Simulation summary

Compound & Symmetry & Case & Method & Remark & Result & expt. \\
\hline
SrCaZrPbO6 & R3 & uniaxial [1-100] strain of +1.6%, laterally clamped & r2SCAN & without LO-TO splitting & top optical phonon 694 cm⁻¹ & - \\
HfGeN$_{2}$O & Cc & - & TASK & - & calculated band gap 4.97 eV & - \\
Ta4Co5As5 & I-4 & Te on As's site, site 2c at 0 0.5 0.25 & r2SCAN with HSE06 band edges & - & transition level above valence band (+1/0) 1.83 eV; transition level below conduction band (+1/0) 0.05 eV & - \\
Cu$_{3}$SnO$_{4}$ (copper tin oxide) & P1 & - & r2SCAN+rVV10 & - & density 6.74 g/cm³; energy above competing phases 66 meV/atom; cohesive energy 4.48 eV/atom; states at Fermi level 0.03 per eV per atom & - \\
Sc$_{3}$Np(BO$_{3}$)$_{4}$ & C2 & - & r2SCAN & - & sizes of spin moments (with spin-orbit coupling, Np) 3.38 μB; net spin moment (with spin-orbit coupling) 3.88 μB per formula unit & - \\
CsNaTcI6 & P312 & - & r2SCAN+rVV10 & - & energy above hull 101 meV/atom; cohesive energy 2.71 eV/atom; density 4.02 g/cm³; formation energy with spin-orbit coupling -0.775 eV/atom & - \\
intermetallic Zr$_{3}$Ir$_{4}$ & R$\bar{3}$ & Pd substitutional on Ir (14-fold site), substituted fraction x = 1/16 & r2SCAN+rVV10 & doubtful: it includes the strain energy of another functional's geometry & substitution energy -0.32 eV & - \\
Sc2MoO6 & P42/mnm & - & r2SCAN+U, without spin-orbit coupling, over all directions & - & mean electron mass 2.72 electron masses & - \\
monoclinic wolframite-type CuWO4 & P2/c & - & r2SCAN & - & gap slope with pressure -40.4 meV/GPa; calculated gap slope with log volume 5.38 eV; calculated least direct gap slope with log volume 5.77 eV; log moment slope with log volume 0.07; hydrostatic bulk modulus 133 GPa & CuWO4 (P-1): bulk modulus 139 GPa \\
intermetallic Y$_{6}$Ir$_{5}$ & Immm & - & r2SCAN & - & bulk modulus 117 GPa & - \\
intermetallic TaNiGa & F$\bar{4}$3m & ε$_{biax}$ = -2% in the (001) plane & PBEsol & - & lowest optical phonon at the zone centre (negative if imaginary) 194.5 cm⁻¹ & - \\
Cu$_{2}$SiSe$_{3}$ & Cmc2$_{1}$ & - & r2SCAN & - & electronic permittivity 9.65; ionic permittivity 1.75; refractive index 3.11; birefringence 0.214; reflectance below the gap 0.263; electronic polarisability 22.0 Å³ per formula unit & - \\
In4GeSb2Te & I-42m & (101) surface, ending in half a plane of Te over In & r2SCAN+rVV10 & - & tensile surface stress averaged over directions 0.5 N/m & - \\
Th$_{3}$V$_{4}$O$_{16}$ (thorium vanadium oxide) & P2$_{1}$ & - & r2SCAN & - & density 6.18 g/cm³; energy above competing phases 10 meV/atom; cohesive energy 6.74 eV/atom & - \\
BiSbTe$_{2}$S & P2/m & - & r2SCAN+D4 & doubtful: it includes the strain energy of another functional's geometry & energy of formation -0.28 eV per atom & - \\
PaS$_{4}$I & P2$_{1}$/m & - & r2SCAN+rVV10 shifted to the HSE06 gap & - & refractive index at long wavelengths 2.48; electronic permittivity 6.17; refractive index at 589 nm 2.89; birefringence at long wavelengths 0.453; birefringence at 589 nm 0.636; onset of direct absorption at 1 per μm 2.11 eV & - \\
I41/amd BaCu2O2(100) on C2/c BiO2(100) & - & - & r2SCAN+rVV10 with HSE06 band edges & - & valence offset (film less substrate) 1.50 eV; conduction offset (film less substrate) 1.77 eV & - \\
Mg3Zn2 & Immm & - & r2SCAN & - & field gradient Vzz (Zn) 2.32 ×10²¹ V/m²; field gradient's asymmetry (Zn) 0.27; quadrupole coupling size (Zn) 6.84 MHz; highest NQR line (Zn) 2.02 MHz & - \\
HgZn$_{4}$Te$_{3}$S$_{2}$ & P1 & - & PBEsol & - & mean distance from Te to its 4 nearest neighbours 2.661 Å & - \\
intermetallic CaTiNi$_{2}$ & P4/mmm & - & r2SCAN & - & plasma frequency 4.20 eV; rms Fermi velocity 4.01 ×10⁵ m/s; resistivity times mean free path 12.0 ×10⁻¹⁶ Ω m²; lowest plasma frequency 3.12 eV; highest plasma frequency 4.64 eV; resistivity times mean free path along best axis 10.4 ×10⁻¹⁶ Ω m² & - \\
MnGeF$_{6}$ & R$\bar{3}$ & - & r2SCAN+U & - & field gradient Vzz (Mn) -0.55 ×10²¹ V/m²; field gradient's asymmetry (Mn) 0.01; quadrupole coupling size (Mn) 4.41 MHz; highest NQR line (Mn) 1.32 MHz; field gradient Vzz (Ge) -0.34 ×10²¹ V/m²; field gradient's asymmetry (Ge) 0.00 & - \\
(0001) intermetallic FeBe$_{2}$ surface & P6$_{3}$/mmc & - & r2SCAN & on the Fe side of (0001), with the saddle 0.20 eV below the gas & barrier to splitting gaseous N2 in r2SCAN 0.00 eV & - \\
Ra5Hg3Sb & Cmmm & - & r2SCAN+D4 & - & energy of formation -0.62 eV per atom & - \\
Bi$_{2}$MnSe$_{4}$ (bismuth manganese selenide) & C2/m & - & r2SCAN+rVV10 & - & energy of formation -0.58 eV per atom & - \\
intermetallic PdAu$_{3}$Sn$_{6}$ & P3m1 & - & PET-OMat-S (machine-learned potential) & - & lowest optical phonon at the zone centre (negative if imaginary) 21.93 cm⁻¹ & - \\
SiN$_{2}$ & Pa$\bar{3}$ & - & HSE06 & - & calculated band gap 6.73 eV & - \\
CsLiMnS$_{2}$ (cesium lithium manganese sulfide) & I$\bar{4}$m2 & - & r2SCAN & - & quadrupole coupling size (Li) 0.018 MHz; highest NQR line (Li) 0.009 MHz; field gradient Vzz (Mn) 3.03 ×10²¹ V/m²; field gradient's asymmetry (Mn) 0.00; quadrupole coupling size (Mn) 24.2 MHz; highest NQR line (Mn) 7.25 MHz & - \\
Ta5W4Cu & P4/mmm & - & r2SCAN & - & states at the Fermi level 0.85 per eV per atom & - \\
parawollastonite (CaSiO$_{3}$) & P2$_{1}$/c & - & r2SCAN & - & elastic constant (C44) 66.8 GPa; elastic constant (C55) 29.9 GPa; elastic constant (C66) 45.1 GPa; elastic constant (C15) 4.6 GPa; elastic constant (C25) -2.7 GPa; elastic constant (C35) 11.2 GPa & - \\
Ra3Y2Cu2PtO10 & C2/m & - & r2SCAN shifted to the HSE06 gap & - & onset of direct absorption at 1 per μm 3.41 eV; calculated onset above band gap 0.08 eV; onset of direct absorption at 10 per μm 3.46 eV; direct absorption at 589 nm 0.00 per μm; efficiency of an ideal solar cell 0.5 μm thick by direct absorption 1.5 % & - \\
gamma-PdCl$_{2}$ & - & - & r2SCAN+rVV10 & - & electron mass (at 6° from c) 0.44 m_e; electron mass (at 6° from the normal to the bc plane) 0.82 m_e; electron mass (along b) 1.2 m_e & - \\
RbH(100) on top of La$_{4}$O$_{4}$Se$_{3}$(100) & - & - & r2SCAN+rVV10 & - & work of separation 0.40 J/m²; shortest distance across 2.46 Å; interface dipole -0.78 eV & - \\